Calculated properties

With DFT-HSE06, we obtain for substitutional Ge on the P site in monoclinic RhSbP (space group P21/c) an acceptor ionization energy (0/-) of 0.00 eV and a transition level ε(0/-) measured down from the CBM of 0.73 eV.
Calculations on substitutional Li on the Hg site in cubic ordered Hg0.25Cd0.75S (space group P-43m) with r²SCAN+rVV10 with HSE06 band edges yield a transition level ε(+/0) measured from the VBM of 0.07 eV, a donor ionization energy (+/0) of 1.59 eV, an acceptor ionization energy (0/-) of 0.08 eV and a transition level ε(0/-) measured down from the CBM of 1.58 eV.